Formula & Space group & Theory & Result \\
\hline
Ba4SSe3 & P4/mmm & LDA & volume of the unit cell 268.4 Å³; number of atoms in the cell 8 \\
tetragonal TiNbPd$_2$ & P4/mmm, No. 123 & r2SCAN+SOC & volume of the unit cell 62.73 Å³; number of atoms in the cell 4 \\
cubic molybdenum(III) fluoride & Pm$\bar{3}$m, No. 221 & r2SCAN+U & volume of the unit cell 69.44 Å³; number of atoms in the cell 4; volume per atom 17.36 Å³ \\
orthorhombic VCrB & Ima2, No. 46 & PET-OMat-S (machine-learned potential) & volume of the unit cell (12 atoms) 120.1 Å³ \\
NiCuAl & Imm2 & PBEsol & volume of the unit cell 70.21 Å³; number of formula units Z 2; volume per atom 11.70 Å³ \\
michenerite (BiPdTe) & - & r2SCAN+rVV10 & volume of the unit cell 299.2 Å³; number of formula units Z 4 \\
rhombohedral Y$_2$MnFe & R3m, No. 160 & r2SCAN+rVV10 & volume of the unit cell (hexagonal axes, 12 atoms) 284.5 Å³ \\
orthorhombic SnPbSi & Imm2, No. 44 & HSE12s & volume of the unit cell (Z = 4) 373.0 Å³; volume per atom 31.08 Å³ \\